Calculated properties

Q: What does Meep, on r²SCAN give for the Mo-Ga compound Mo2Ga5 (No. 127)?
A: The extinction ratio of the wire-grid polariser at a wavelength of 365 nm is 37.0 dB and the 365 nm transmittance as a wire-grid polarizer is 64 %.

Q: What does r²SCAN+U give for ZnCoTi(PO4)3 (R3c)?
A: The electric field gradient Vzz at Zn is -2.26 ×10²¹ V/m², the EFG asymmetry (Zn) is 0.00, the Zn quadrupolar coupling constant CQ (absolute value) is 6.66 MHz, the highest pure quadrupole resonance frequency of zinc is 2.00 MHz, the electric field gradient Vzz at Co is -21.1 ×10²¹ V/m² and the EFG asymmetry (Co) is 0.00.

Q: What does r2SCAN give for the Ni-Pt-Cu compound NiPt8Cu2 (No. 12)?
A: The cell volume per atom is 14.3 A^3/atom.

Q: What does r2SCAN give for the Ba-Pd-Pt-In compound Ba6PdPtIn (No. 149)?
A: The ρλ figure of merit along the worst transport axis is 62.4 ×10⁻¹⁶ Ω m².

Q: What does r2SCAN give for the (0001) surface of ScCuGe (P-62m) (ending in Cu3Ge2 over Sc3Ge)?
A: The work function φ is 4.97 eV.

Q: What does r²SCAN shifted to the HSE06 gap give for K5CmO5 (No. 12)?
A: The n (λ = 589 nm, E at 29° to a) is 2.03, the principal refractive index at 589 nm (13° from b) is 2.17 and the refractive index at 589 nm at 51° to the c axis is 2.53.

Q: What does HISS give for the (010) surface plane of hafnium titanium molybdenum nitride Hf2TiMoN2 (No. 38) (7.5 Å thick film)?
A: The density of electronic states g(E) within roughly 0.2 eV on either side of the Fermi level is 0.346 states/eV per atom.

Q: What does r2SCAN give for the (100) surface plane of zirconium vanadium phosphide ZrVP (No. 62) (P termination above V)?
A: The directionally averaged tensile surface stress is 1.8 N/m.

Task: estimate the r2SCAN result for the Ni-Pd-Pt compound Ni3PdPt3 (No. 148).
Answer: Pd quadrupolar coupling constant CQ (absolute value) 23.0 MHz and highest pure quadrupole resonance frequency of palladium 6.91 MHz

Q: What does r²SCAN+rVV10 give for HfGeS3 (No. 62) (at T = 300 K)?
A: The κL ∥ a (within one 100 nm grain) is 0.65 W m-1 K-1, the intragranular κ_lat along the b axis (grain size 100 nm) is 7.2 W m-1 K-1 and the κL along c in a single 100 nm grain is 0.48 W m-1 K-1.

Task: estimate the PBEsol result for CrB-type NbB (Cmcm).
Answer: electron-phonon resistivity at 300 K 8.9 micro-ohm cm
Measurements on NbB (Cmcm) find a resistivity of 64.5 μΩ cm (CrB type, 298 K).

Q: What does r2SCAN give for the Hf-Zr-Mg compound HfZr2Mg3 (No. 139)?
A: The calculated density is 5.586 g/cm^3, the average distance from each atom to its closest neighbor is 3.023 Å, the lattice parameter a is 4.947 Å, the c-axis length is 21.08 Å and the ⟨dNN⟩ (Mg site, 8-fold coordination) is 3.034 Å.